First-principles data

| Crystal | Symmetry | Theory | Result |
|---|---|---|---|
| V6RhGa | Pm-3 | DFT (r2SCAN) | shear modulus 95.0 GPa; Young's modulus 247 GPa; Poisson ratio 0.30; density 7.43 g/cm³; hydrostatic bulk modulus 209 GPa; universal anisotropy index 0.17 |
| Pb5HgSe6 | C2/m | hybrid DFT (HSE06) | density 8.315 g/cm³; mean distance to the nearest neighbour 2.954 Å; lattice constant a 7.496 Å; lattice constant b 12.87 Å; lattice constant c 7.533 Å; β of the conventional cell 109.9 ° |